{"compound": "Sr2CrOsO6", "space_group": "I4/m", "method": "r²SCAN+U", "magnetic moment [μB per formula unit]": 0.00}
{"compound": "Zr2N2Se", "space_group": "P-3m1", "method": "HSE06", "magnetic moment [μB per formula unit]": 0.00}